Calculated properties

When As$_{2}$Ga$_{3}$Sb (space group Imm2, orthorhombic) is calculated with r2SCAN meta-GGA, the unit cell volume is 295.9 Å³ and the number of formula units Z is 2. When CuGeI3 (space group P3m1) is calculated with r²SCAN+rVV10, the unit cell volume (5 atoms) is 160.2 Å³ and the volume per atom is 32.04 Å³. We ran r²SCAN+rVV10 on AlOF (space group Pnma) and found that its unit cell volume (Z = 12) is 365.4 Å³ and its volume per atom is 10.15 Å³. When CdPb$_{5}$S$_{4}$Se$_{2}$ (space group Amm2, orthorhombic) is calculated with DFT-LDA, the unit cell volume is 596.5 Å³, the number of atoms in the cell is 24 and the volume per atom is 24.86 Å³. We ran PET-MAD-S 1.6+D3(BJ) (machine-learned potential) on Al3GaP2N2 (space group Cmc21) and found that its unit cell volume is 472.1 Å³ and its number of atoms in the cell is 32. When FeO$_{5}$Rb$_{3}$ (space group I4/mcm, tetragonal) is calculated with r2SCAN meta-GGA, the unit cell volume is 682.9 Å³, the number of atoms in the cell is 36 and the volume per atom is 18.97 Å³. We ran r2SCAN meta-GGA on Al$_{3}$Sc$_{2}$Zr$_{11}$ (space group I4/mmm, tetragonal) and found that its unit cell volume (Z = 2) is 694.4 Å³ and its volume per atom is 21.70 Å³. We ran GFN1-xTB (tight binding) on SnGeC14 (space group P-4m2) and found that its unit cell volume is 116.9 Å³ and its number of formula units Z is 1. We ran PET-OMat-S (machine-learned potential) on Hg$_{3}$MgSTe$_{3}$ (space group Amm2, orthorhombic) and found that its unit cell volume is 539.0 Å³ and its number of formula units Z is 2. We ran DFT (PBEsol) on C$_{2}$SiV (space group P3m1, trigonal) and found that its unit cell volume is 130.3 Å³ and its number of atoms in the cell is 12. We ran DFT (PBEsol) on Ir$_{3}$Ru (space group R$\bar{3}$m, rhombohedral) and found that its unit cell volume (hexagonal axes) is 166.8 Å³ and its number of atoms in the cell is 12. We ran r2SCAN meta-GGA on B$_{2}$Pt$_{2}$Rh$_{3}$ (space group C2/m, monoclinic) and found that its unit cell volume (14 atoms) is 172.1 Å³. When zinc-blende InP (space group F$\bar{4}$3m, cubic) is calculated with r2SCAN meta-GGA, the unit cell volume is 205.9 Å³, the number of atoms in the cell is 8 and the volume per atom is 25.73 Å³. We ran DFT (PBE) on ErZn$_{5}$ (space group P6/mmm, hexagonal) and found that its unit cell volume (Z = 1) is 104.8 Å³ and its volume per atom is 17.46 Å³. When Pd$_{5}$Ti$_{3}$ (space group P4/mmm, tetragonal) is calculated with SevenNet-l3i5 (machine-learned potential), the unit cell volume is 125.9 Å³ and the number of formula units Z is 1. We ran HSE06 hybrid DFT on InRh$_{2}$Y$_{2}$ (space group Immm, orthorhombic) and found that its unit cell volume is 211.9 Å³, its number of formula units Z is 2 and its volume per atom is 21.19 Å³. When Bi$_{2}$Cs$_{2}$LaLi (space group Ibam, orthorhombic) is calculated with r2SCAN meta-GGA, the unit cell volume (Z = 4) is 1075 Å³. We ran DFT (PBEsol) on Pt4In3Tl (space group Fmmm) and found that its unit cell volume is 569.8 Å³, its number of formula units Z is 4 and its volume per atom is 17.81 Å³. We ran r2SCAN meta-GGA on ZnCdAl2Ga2O8 (space group C2/m) and found that its unit cell volume is 291.8 Å³ and its number of formula units Z is 2. When Al$_{3}$Cu (space group P$\bar{3}$m1, trigonal) is calculated with EAM (force field), the unit cell volume is 58.67 Å³ and the number of formula units Z is 1. We ran PET-MAD-S 1.6 (machine-learned potential) on F$_{6}$Rb$_{2}$Si (space group Fm$\bar{3}$m, cubic) and found that its unit cell volume (Z = 4) is 593.9 Å³. When AlAs$_{2}$In$_{2}$Sb (space group I$\bar{4}$m2, tetragonal) is calculated with PW91, the unit cell volume is 356.1 Å³ and the number of formula units Z is 2. When Cu$_{2}$HgSSe$_{3}$Si (space group Cm, monoclinic) is calculated with DFT (PBEsol), the unit cell volume (Z = 2) is 341.5 Å³ and the volume per atom is 21.35 Å³. We ran r²SCAN+rVV10 on FeTe$_{3}$Ti (space group P2$_{1}$/m, monoclinic) and found that its unit cell volume is 270.9 Å³, its number of formula units Z is 2 and its volume per atom is 27.09 Å³.